DFT results

Compound	Space group	Theory	B0 [GPa]
VPdCoNi	Pmmm	MACE-MPA-0 (machine-learned potential)	205
Ba2ZrTe2S2	I4/mmm, tetragonal	r²SCAN+rVV10	51
Ca16RuSi7O32	P1, triclinic	r²SCAN	108
Cu2HgTeI2	Cmc21, orthorhombic	r²SCAN+rVV10	33
FeCo2Pt6Ni3	C2/m, monoclinic	EAM (force field)	220
Li8TeCl6	Fm-3m, cubic	r²SCAN+rVV10	23
YNi3P3	I4/mmm, tetragonal	PBEsol	147
SrMgAg2	P63/mmc	r²SCAN	35